Computed values

Crystal & Symmetry & Method & Result \\
\hline
CaMgSc$_4$S$_8$ & No. 160 & r²SCAN & unit cell volume (hexagonal axes) 962.2 Å³; number of atoms in the cell 42 \\
Pd2Au & C2/c & r²SCAN & unit cell volume (12 atoms) 190.1 Å³ \\
PbBi2Nb2O9 & I4/mmm & r²SCAN & unit cell volume 378.6 Å³; number of formula units Z 2 \\
TiTaNbC$_3$ & No. 44 & LDA & unit cell volume (Z = 2) 125.4 Å³; volume per atom 10.45 Å³ \\